Calculated properties

At the r2SCANh level, Ca8PtGe15O40 (Cm) shows a total spin moment per formula unit of 0.00 μB.

At the WC level, hexagonal Co1 Ge1 Ti1 (P-62m, no. 189) shows a net magnetic moment of 0.15 μB/formula unit.

At the r²SCAN level, monoclinic As16 Fe7 (C2/m, no. 12) shows a magnetic moment of 0.00 μB per formula unit.

At the r²SCAN level, tetragonal Hf3 Ni12 Zn1 (P4/mmm, no. 123) shows a magnetic moment per formula unit of 1.1 μB.

At the HSEsol level, Ba3Ge4Te (I4/mcm) shows a magnetic moment of 0.00 μB per formula unit.

According to r²SCAN, tetragonal Fe1 Pd1 Zr2 (P4/mmm, no. 123) has a magnetic moment of 0.00 μB/formula unit.

At the LDA (VWN) level, trigonal C1 N1 Ti1 V1 (P3m1, no. 156) shows a magnetic moment per formula unit of 0.00 μB.

At the GGA-PBE level, CsUO2(PO4) (P4/nmm) shows a net moment of 0.00 μB/formula unit.

At the r2SCAN+rVV10 level, orthorhombic Au1 Ba1 C6 (Pmm2, no. 25) shows a total spin moment of 0.00 μB per formula unit.

According to r²SCAN, AcB6 (Pm-3m) has a net moment per formula unit of 0.00 μB.

At the r2SCAN+rVV10 level, Cu3SbSe3 (Pnma) shows a total spin moment of 0.00 μB per formula unit.

At the r²SCAN level, Hf3Ti2Si3 (P63/mcm) shows a total spin moment per formula unit of 0.00 μB.